{"compound": "Sc2MoO6", "space_group": "P42/mnm", "system": "at 300 K", "method": "r2SCAN", "volumetric heat capacity at constant volume [MJ/(m³ K)]": 2.69, "100 × F_cubic/F_harmonic at classical thermal displacements": 15}
{"compound": "RbGaCr2O8", "space_group": "C2/m", "system": "at 300 K", "method": "r2SCAN", "volumetric heat capacity at constant volume [MJ/(m³ K)]": 1.94}